[PBEsol, with independent particles] WNiB (Pnma), gap: HSE06, wavelength: 365, period: 100, width: 30, height: 150: real part of the film's complex refractive index at 365 nm = 3.06, k_film(365 nm) = 2.96
[r²SCAN+U with the gap of HSE06, with independent particles] AlV7O16 (C2/c), gap: HSE06, wavelength: 365, period: 100, width: 30, height: 150: real part of the film's complex refractive index at 365 nm = 2.95, k_film(365 nm) = 0.27
[r²SCAN, with independent particles] Fe2TiGa (Fm-3m), gap: HSE06, wavelength: 365, period: 100, width: 30, height: 150: real part of the film's complex refractive index at 365 nm = 3.26, k_film(365 nm) = 3.12